DFT results

Compound & Method & Remark & Result \\
\hline
NbS$_{2}$/monolayer SnSe junction & r2SCAN+rVV10 & - & unrelaxed work of separation 0.486 J/m²; spacing 2.96 Å; work function of the contact 6.27 eV; change of vacuum level on adding the sheet -1.36 eV \\
monolayer GaSe on TiSe2 & r2SCAN+rVV10 & - & unrelaxed work of separation 0.236 J/m²; spacing 3.47 Å; work function of the contact 5.51 eV; change of vacuum level on adding the sheet -0.181 eV \\
Pt(111)/monolayer SnSe$_{2}$ junction & r2SCAN+rVV10 & - & unrelaxed work of separation 1.85 J/m²; spacing 2.16 Å; work function of the contact 5.82 eV; change of vacuum level on adding the sheet -0.750 eV \\
TiS$_{2}$/monolayer WSe$_{2}$ junction & r2SCAN+rVV10 & - & unrelaxed work of separation 0.301 J/m²; spacing 3.333 Å; work function of the contact 5.932 eV; change of vacuum level on adding the sheet -0.569 eV \\
RuAl(110)/monolayer PdSe$_{2}$ junction & r2SCAN+rVV10 & the sheet didn't stay whole & unrelaxed work of separation 4.39 J/m²; spacing 2.11 Å; work function of the contact 4.84 eV; change of vacuum level on adding the sheet 0.322 eV \\
Ir(111)/monolayer MoS$_{2}$ junction & r2SCAN+rVV10 & - & unrelaxed work of separation 1.49 J/m²; spacing 2.28 Å; work function of the contact 5.60 eV; change of vacuum level on adding the sheet -0.675 eV \\
Sb(01$\bar{1}$2)/monolayer BiOBr junction & r2SCAN+rVV10 & - & unrelaxed work of separation 0.268 J/m²; work function of the contact 4.302 eV; change of vacuum level on adding the sheet 0.221 eV \\
TiN(100)/monolayer MoSi$_{2}$N$_{4}$ junction & r2SCAN+rVV10 & - & unrelaxed work of separation 0.519 J/m²; spacing 3.08 Å; work function of the contact 2.81 eV; change of vacuum level on adding the sheet 0.628 eV \\